First-principles data

| Crystal | Symmetry | Method | Remark | Result |
|---|---|---|---|---|
| rhombohedral Ba2La2CoTe2O12 | #148 | r²SCAN+U | - | total spin moment 0.00 μB per formula unit |
| hexagonal LiYPd2Bi2 | #194 | r²SCAN | - | total magnetic moment per formula unit 0.00 μB |
| orthorhombic Ti2BN | #63 | r²SCAN | - | magnetic moment 0.00 μB per formula unit |
| monoclinic CoCuIn2Sn4 | #12 | r²SCAN | - | net moment per formula unit 0.00 μB |
| Magnéli phase Ti6O11 | - | r²SCAN+U | - | net magnetic moment 0.00 μB per formula unit |
| monoclinic TlLu6Sc5O18 | #7 | HSE | - | total spin moment 0.00 μB/formula unit |
| tetragonal HgZn4Te5 | #82 | HSE | - | magnetic moment 0.00 μB per formula unit |
| cubic Rh2CoAl | #225 | r²SCAN | - | total spin moment 3.0 μB/formula unit |
| trigonal Ni10Zn8GeAs2 | #164 | r²SCAN | - | M_tot per f.u. 0.00 μ_B |
| orthorhombic HfTiTc | #74 | r²SCAN | - | M_tot per f.u. 0.00 μ_B |
| tetragonal AgCd2AlTe4 | #82 | r²SCAN | - | M_tot per f.u. 0.00 μ_B |
| tetragonal NbMo2 | #139 | GGA-PBEsol | - | magnetic moment 0.00 μB per formula unit |
| cubic NbV | #227 | GGA-PBE | - | net magnetic moment 0.00 μB/formula unit |
| cubic ScIrFeGa | #216 | r²SCAN | another spin order may be lower | net moment per formula unit 2.17 μB |
| orthorhombic Li2B3O4N | #36 | r²SCANh | - | magnetic moment 0.00 μB per formula unit |
| tetragonal Li2HgSnSe4 | #121 | HSE | - | total magnetic moment per formula unit 0.00 μB |
| cubic Re4Fe7RhSi4 | #215 | GGA-PBEsol | another spin order may be lower | total spin moment 10.17 μB/formula unit |
| Heusler Co2MnGa | - | DFT-LDA | - | total spin moment 4.09 μB per formula unit |
| orthorhombic CoGeO3 | #63 | r²SCAN | not the ground state | magnetic moment 3.0 μB per formula unit |
| rhombohedral In3Te4 | #166 | r²SCAN+rVV10 | - | net magnetic moment 0.00 μB per formula unit |
| α-Mg2P2O7 | - | r²SCAN | - | total spin moment 0.00 μB/formula unit |
| YRhH3 | Pm-3m | GGA-PBEsol | - | net magnetic moment 0.00 μB/formula unit |
| trigonal Pt5Te6 | #163 | r²SCAN+D4 | - | net moment 0.00 μB/formula unit |
| rhombohedral ZnSiO3 | #161 | r²SCAN | - | total magnetic moment per formula unit 0.00 μB |
| orthorhombic CrAl | #62 | DFT-LDA | - | magnetic moment per formula unit 0.00 μB |
| PtRh2O4 | P2/c | r²SCAN | - | net magnetic moment 0.00 μB per formula unit |
| tetragonal CaLaCo4P4 | #123 | vdW-DF-C09 | - | magnetic moment per formula unit 2.12 μB |
| HfZrVN3 | Imm2 | mBEEF | another spin order may be lower | total magnetic moment per formula unit 2.21 μB |
| orthorhombic CuGeAsS | #29 | r²SCAN+rVV10 | - | magnetic moment 0.00 μB per formula unit |
| PVSe4 | P-6m2 | DFT-LDA | - | total spin moment per formula unit 0.00 μB |
| Ta3MoNi2 | Fmm2 | r²SCAN | - | total spin moment 0.00 μB/formula unit |
| tetragonal Ti5Cu4 | #139 | r²SCAN | - | magnetic moment 0.00 μB/formula unit |